Computed values

vanadium(II) fluoride [Pa$\bar{3}$]; DFT-PBE; unit cell volume: 138.6 Å³; number of formula units Z: 4
HfCoNi [I4mm]; DFT-r2SCAN; unit cell volume: 84.78 Å³; number of formula units Z: 2; volume per atom: 14.13 Å³
KSrBi [P4/nmm]; PET-OMAD-S (machine-learned potential); unit cell volume: 267.7 Å³; number of formula units Z: 2
A15 V$_{3}$Ge [Pm$\bar{3}$n]; DFT-PBEsol; unit cell volume: 104.2 Å³; number of formula units Z: 2
NaInSiO$_{3}$ [Cc]; DFT-r2SCAN; unit cell volume: 353.3 Å³; number of formula units Z: 4; volume per atom: 14.72 Å³
LiSc [Pm-3m]; DFT-PBEsol; unit cell volume: 41.07 Å³; number of atoms in the cell: 2
Rb3GeS3 [C2/m]; r2SCAN+rVV10; unit cell volume (28 atoms): 959.3 Å³; volume per atom: 34.26 Å³
tetragonal diiron boride; DFT-r2SCAN; unit cell volume (12 atoms): 109.7 Å³